compound; space group; method; result
NaNi18CuIn41; P1, no. 1; DFT (r2SCAN); "unit cell volume 1173 Å³; number of formula units Z 1; volume per atom 19.23 Å³"
HfNbZn6; P4/mmm, no. 123; DFT (r2SCAN); unit cell volume (Z = 1) 123.2 Å³
CsCmO2; P63/mmc; DFT (r2SCAN); conventional cell volume (8 atoms) 158.2 Å³
In4NAs2Bi; Cm, no. 8; DFT-PBEsol; cell volume (Z = 2) 427.2 Å³
CaP2N4; P21; DFT (r2SCAN); conventional cell volume (28 atoms) 320.9 Å³
HgZn3Se2Te2; Cm, no. 8; PBEsol+D3(BJ); "cell volume 412.8 Å³; number of formula units Z 2"
t-zirconia; -; DFT (LDA); conventional cell volume (Z = 2) 64.78 Å³
Ni4TiGe3; Im-3m; optB86b-vdW; volume of the unit cell (16 atoms) 203.1 Å³
RbYIn2Br6; R3, no. 146; DFT (r2SCAN); unit cell volume (hexagonal axes, 30 atoms) 1184 Å³
PtPd4Ag2Au2; Immm, no. 71; DFT (r2SCAN); "conventional cell volume 288.2 Å³; number of atoms in the cell 18"
Y2ZnSnN4; Pm, no. 6; PET-OMAD-S (machine-learned potential); conventional cell volume (8 atoms) 124.4 Å³
SrCa3Pt2Pd; R3m, no. 160; DFT (r2SCAN); "conventional cell volume (hexagonal axes, Z = 3) 524.7 Å³; volume per atom 24.98 Å³"
TiV3; Fm-3m, no. 225; PET-MAD-S 1.6 (machine-learned potential); conventional cell volume (Z = 4) 227.1 Å³
ZnGaSnBi3; Imm2, no. 44; DFT (LDA); "cell volume 396.3 Å³; number of formula units Z 2"
ottemannite Sn2S3; Pnma; vdW-DF3-opt2; "volume of the unit cell 468.4 Å³; number of formula units Z 4; volume per atom 23.42 Å³"
TaMo6; R-3; PET-OMat-S (machine-learned potential); "unit cell volume (hexagonal axes) 338.1 Å³; number of formula units Z 3"